crystal & symmetry & theory & result \\
\hline
orthorhombic CoNi4 & Immm, #71 & MEAM (force field) & volume of the unit cell 109.7 Å³; number of formula units Z 2 \\
cubic iron diantimonide & Pa-3, #205 & PET-OMat-S (machine-learned potential) & unit cell volume 264.7 Å³; number of atoms in the cell 12 \\
BaSr2AlO & P4/mmm & r2SCAN+rVV10 & cell volume V 144.8 Å³; number of atoms in the cell 5 \\
rhombohedral BiCs8O12Pb6Tl & R3, #146 & DFT-HSE06 & volume of the unit cell (hexagonal axes) 2354 Å³; number of formula units Z 3 \\
orthorhombic AgAlLiScSe4 & Ama2, #40 & PET-MAD-S 1.6 (machine-learned potential) & unit cell volume (Z = 4) 820.1 Å³; volume per atom 25.63 Å³ \\
triclinic AsBiBr5Cl & P-1, #2 & r2SCAN+D4 & volume of the unit cell 541.0 Å³; number of formula units Z 2; volume per atom 33.81 Å³ \\
monoclinic GaNa2O4Rh & P2/m, #10 & DFT-r2SCAN & conventional cell volume (Z = 1) 83.92 Å³; volume per atom 10.49 Å³ \\
monoclinic PtTe5 & P2/m, #10 & SevenNet-l3i5 (machine-learned potential) & unit cell volume 178.4 Å³; number of formula units Z 1 \\
tungsten aluminum boride MAB phase & - & r2SCAN+rVV10 & cell volume 137.8 Å³; number of formula units Z 4; volume per atom 11.48 Å³ \\
rhombohedral As2LiSn2 & R-3m, #166 & DFT-PBEsol & conventional cell volume (hexagonal axes, Z = 3) 342.2 Å³ \\
PbHfH6 & R-3m & PET-OMat-S (machine-learned potential) & unit cell volume (hexagonal axes) 217.0 Å³; number of formula units Z 3; volume per atom 9.043 Å³ \\
monoclinic AlGaN4Sc2 & Cm, #8 & DFT-PBEsol & volume of the conventional unit cell 161.4 Å³; number of atoms in the cell 16 \\
orthorhombic Ag2GeSiSr & Fmm2, #42 & PET-OMAD-S (machine-learned potential) & cell volume V (20 atoms) 402.7 Å³ \\
beta′-AgCd & - & PET-OMat-S (machine-learned potential) & unit cell volume (2 atoms) 39.04 Å³ \\
Au6Zn & R-3m & DFT-r2SCAN & conventional cell volume (hexagonal axes, Z = 3) 359.9 Å³; volume per atom 17.14 Å³ \\
tetragonal F2SZr & P4/mmm, #123 & WC & cell volume 83.55 Å³; number of atoms in the cell 4 \\
tungsten & - & DFT-PBEsol & cell volume (2 atoms) 31.42 Å³; volume per atom 15.71 Å³ \\
cubic Be3HgTe4 & P-43m, #215 & r2SCAN+D3(BJ) & cell volume V 201.5 Å³; number of formula units Z 1; volume per atom 25.19 Å³ \\
Pt2Si & I4/mmm & DFT-r2SCAN & volume of the conventional unit cell (6 atoms) 86.70 Å³ \\
tetragonal Al2Au2Y & I4/mmm, #139 & DFT-r2SCAN & unit cell volume (Z = 2) 196.4 Å³ \\
Al2NAs & Pm & PET-OMat-S (machine-learned potential) & unit cell volume (16 atoms) 259.1 Å³ \\
tetragonal Cu2MgO2Se2Sr2 & I4/mmm, #139 & PET-OMat-S (machine-learned potential) & conventional cell volume (Z = 2) 307.5 Å³ \\
orthorhombic Ag2CdGeS2Te2 & Fmm2, #42 & DFT-r2SCAN & cell volume (32 atoms) 875.4 Å³; volume per atom 27.36 Å³ \\
cubic F6LuNa3 & Ia-3, #206 & DFT-r2SCAN & unit cell volume 1164 Å³; number of atoms in the cell 80; volume per atom 14.55 Å³ \\